First-principles data

| Crystal | Space group | System | Functional | Remark | Result |
|---|---|---|---|---|---|
| cubic CsRb2Bi | Fm-3m | - | r2SCAN+rVV10 | - | average Bader volume of Cs 42.3 Å³; average Bader volume of Rb 31.3 Å³; average Bader volume of Bi 74.3 Å³ |
| trigonal SrSiTeO6 | P312 | (11-20) face, O termination above O and O | r²SCAN | - | γ_surf 1.26 J m⁻² |
| orthorhombic In3SbS2 | Pmn21 | - | r2SCAN+rVV10 | - | 5s-projected local density of states at the Fermi level per eV per indium atom 0.23; 5p-projected local density of states at the Fermi level per eV per indium atom 0.12; 5s-projected local density of states at the Fermi level per eV per antimony atom 0.044; 5p-projected local density of states at the Fermi level per eV per antimony atom 0.26; 3p-projected local density of states at the Fermi level per eV per sulfur atom 0.21 |
| triclinic SrMgNi(PO4)2 | P-1 | - | r2SCAN+U shifted to the HSE06 gap | - | n(589 nm) at 24° from the b axis 1.67; refractive index at 589 nm at 12° to the c axis 1.69; n (λ = 589 nm, E at 32° to a) 1.69 |
| La/InGaAs2(001) contact | - | - | r2SCAN with HSE06 band edges | this method failed a lab check: a barrier's change between two contacts on one III–V crystal; this method failed a lab check: a barrier's change between two nitrides or other such compounds on Si or Ge | n-SBH -0.40 eV; p-SBH 0.92 eV |
| cubic ZnMo2O4 | Fd-3m | - | r2SCAN+U | - | formation energy -1.88 eV atom⁻¹ |
| spodiosite-type Ca2CrO4Cl | - | - | r2SCAN+U shifted to the HSE06 gap | - | static refractive index n(0) 1.89; optical permittivity ε_opt 3.57; refractive index at 589 nm 1.94; birefringence in the long-wavelength limit 0.040; birefringence (λ = 589 nm) 0.035; photon energy hν at the 1 per micron onset of direct absorption 2.56 eV |
| rhombohedral Ca2LaUS6 | R3 | - | HSE06 | - | theoretical min. direct gap 2.82 eV |